crystal & space group & functional & result \\
\hline
SnMgLa2 & P4/mmm & r²SCAN & states at the Fermi level per eV per atom of its element (La 5d) 0.88; states at the Fermi level per eV per atom of its element (La 4f) 0.094; states at the Fermi level per eV per atom of its element (Sn 5s) 0.022; states at the Fermi level per eV per atom of its element (Sn 5p) 0.21 \\
Al2Cu2Sr & I4/mmm & r²SCAN & states at the Fermi level per eV per atom of its element (Sr 4d) 0.60; states at the Fermi level per eV per atom of its element (Cu 3d) 0.11; states at the Fermi level per eV per atom of its element (Al 3p) 0.58 \\
SnY3N & Cmcm & r²SCAN & states at the Fermi level per eV per atom of its element (Y 4d) 0.77; states at the Fermi level per eV per atom of its element (Sn 5s) 0.014; states at the Fermi level per eV per atom of its element (Sn 5p) 0.17; states at the Fermi level per eV per atom of its element (N 2p) 0.046 \\
Co4ZrHf2Si4 & Immm & r²SCAN & states at the Fermi level per eV per atom of its element (Hf 5d) 0.28; states at the Fermi level per eV per atom of its element (Zr 4d) 0.68; states at the Fermi level per eV per atom of its element (Co 3d) 0.61; states at the Fermi level per eV per atom of its element (Si 3p) 0.15 \\
NiPd2 & I4/mmm & r²SCAN & states at the Fermi level per eV per atom of its element (Ni 3d) 1.24; states at the Fermi level per eV per atom of its element (Pd 4d) 0.51 \\
NiSr2B10 & Pbam & r²SCAN & states at the Fermi level per eV per atom of its element (Sr 4d) 0.049; states at the Fermi level per eV per atom of its element (Ni 3d) 0.14; states at the Fermi level per eV per atom of its element (B 2p) 0.055 \\
SnAuSr2 & P4/mmm & r²SCAN & states at the Fermi level per eV per atom of its element (Sr 4d) 0.33; states at the Fermi level per eV per atom of its element (Au 5d) 0.044; states at the Fermi level per eV per atom of its element (Sn 5s) 0.037; states at the Fermi level per eV per atom of its element (Sn 5p) 0.78 \\
AlNb6Sb & Pm-3 & r²SCAN & states at the Fermi level per eV per atom of its element (Nb 4d) 1.27; states at the Fermi level per eV per atom of its element (Al 3p) 0.41; states at the Fermi level per eV per atom of its element (Sb 5s) 0.028; states at the Fermi level per eV per atom of its element (Sb 5p) 0.17 \\
Al4Fe5 & I4/mmm & r²SCAN & states at the Fermi level per eV per atom of its element (Fe 3d) 0.61; states at the Fermi level per eV per atom of its element (Al 3p) 0.21 \\
LaPtCu2 & R3m & r²SCAN & states at the Fermi level per eV per atom of its element (La 5d) 0.57; states at the Fermi level per eV per atom of its element (La 4f) 0.061; states at the Fermi level per eV per atom of its element (Pt 5d) 0.18; states at the Fermi level per eV per atom of its element (Cu 3d) 0.10 \\
Fe4MoZr & F-43m & r²SCAN & states at the Fermi level per eV per atom of its element (Zr 4d) 0.58; states at the Fermi level per eV per atom of its element (Mo 4d) 1.63; states at the Fermi level per eV per atom of its element (Fe 3d) 0.50 \\
Ag3Mg6La2 & P-62m & r²SCAN & states at the Fermi level per eV per atom of its element (La 5d) 2.10; states at the Fermi level per eV per atom of its element (La 4f) 0.14; states at the Fermi level per eV per atom of its element (Ag 4d) 0.051 \\
Ga5In2Zn4 & C2/m & r²SCAN & states at the Fermi level per eV per atom of its element (Zn 3d) 0.013; states at the Fermi level per eV per atom of its element (In 5s) 0.075; states at the Fermi level per eV per atom of its element (In 5p) 0.34; states at the Fermi level per eV per atom of its element (Ga 4s) 0.090; states at the Fermi level per eV per atom of its element (Ga 4p) 0.39 \\
U2Ac5S12 & C2/m & r²SCAN+rVV10 & states at the Fermi level per eV per atom of its element (Ac 6d) 0.003; states at the Fermi level per eV per atom of its element (Ac 5f) 0.002; states at the Fermi level per eV per atom of its element (U 6d) 0.076; states at the Fermi level per eV per atom of its element (U 5f) 0.55; states at the Fermi level per eV per atom of its element (S 3p) 0.009 \\
In3ZnLa4 & P4/mmm & r²SCAN & states at the Fermi level per eV per atom of its element (La 5d) 0.85; states at the Fermi level per eV per atom of its element (La 4f) 0.076; states at the Fermi level per eV per atom of its element (Zn 3d) 0.013; states at the Fermi level per eV per atom of its element (In 5s) 0.033; states at the Fermi level per eV per atom of its element (In 5p) 0.35 \\
RuNiCeGe2 & P4/nmm & r²SCAN & states at the Fermi level per eV per atom of its element (Ce 5d) 0.47; states at the Fermi level per eV per atom of its element (Ce 4f) 1.17; states at the Fermi level per eV per atom of its element (Ni 3d) 0.35; states at the Fermi level per eV per atom of its element (Ru 4d) 0.46; states at the Fermi level per eV per atom of its element (Ge 4s) 0.026; states at the Fermi level per eV per atom of its element (Ge 4p) 0.25 \\
GaPt5Pd2 & Pbam & r²SCAN & states at the Fermi level per eV per atom of its element (Pd 4d) 1.01; states at the Fermi level per eV per atom of its element (Pt 5d) 1.09; states at the Fermi level per eV per atom of its element (Ga 4s) 0.067; states at the Fermi level per eV per atom of its element (Ga 4p) 0.12 \\
La12Co6Si & Im-3 & r²SCAN & states at the Fermi level per eV per atom of its element (La 5d) 0.56; states at the Fermi level per eV per atom of its element (La 4f) 0.059; states at the Fermi level per eV per atom of its element (Co 3d) 0.50; states at the Fermi level per eV per atom of its element (Si 3p) 0.21 \\
ScAuAl2 & Cmcm & r²SCAN & states at the Fermi level per eV per atom of its element (Sc 3d) 0.69; states at the Fermi level per eV per atom of its element (Au 5d) 0.064; states at the Fermi level per eV per atom of its element (Al 3p) 0.17 \\
Zr2MgSc5 & P-1 & r²SCAN & states at the Fermi level per eV per atom of its element (Sc 3d) 1.07; states at the Fermi level per eV per atom of its element (Zr 4d) 1.15 \\
MnMo2Ti8 & C2/m & r²SCAN & states at the Fermi level per eV per atom of its element (Ti 3d) 1.01; states at the Fermi level per eV per atom of its element (Mo 4d) 0.50; states at the Fermi level per eV per atom of its element (Mn 3d) 0.60 \\
Co3O5F & P2/m & r²SCAN+U & states at the Fermi level per eV per atom of its element (Co 3d) 0.27; states at the Fermi level per eV per atom of its element (O 2p) 0.29; states at the Fermi level per eV per atom of its element (F 2p) 0.014 \\
NH4ReCl6 & C2/c & r²SCAN+rVV10 & states at the Fermi level per eV per atom of its element (N 2p) 0.008; states at the Fermi level per eV per atom of its element (H 1s) 0.002; states at the Fermi level per eV per atom of its element (Re 5d) 1.89; states at the Fermi level per eV per atom of its element (Cl 3p) 0.31 \\
BiY2 & P4/nmm & r²SCAN+rVV10 & states at the Fermi level per eV per atom of its element (Y 4d) 0.82; states at the Fermi level per eV per atom of its element (Bi 6s) 0.005; states at the Fermi level per eV per atom of its element (Bi 6p) 0.072 \\